| crystal | symmetry | case | functional | result |
|---|---|---|---|---|
| tetragonal FeSnSbO6 | P4_2nm | evaluated at temperature T = 600 K | r2SCAN+U | frequency below which heat is carried (50%) 84 cm-1; frequency below which heat is carried (90%) 214 cm-1 |
| tetragonal RaZn2P2 | I4/mmm | - | r2SCAN+SOC | r2SCAN gap with the coupling 0.25 eV |
| monoclinic Ba2SrAl2P4 | C2/m | - | r2SCAN+rVV10 | hole mass (at 10° from the normal to the ab plane) 0.48 m_e; hole mass (along b) 0.70 m_e; hole mass (at 10° from a) 1.2 m_e |
| orthorhombic Hf2Pt2CuZn | Ibam | - | DFT (r2SCAN) | field gradient Vzz (Cu) -2.06 ×10²¹ V/m²; field gradient's asymmetry (Cu) 0.56 |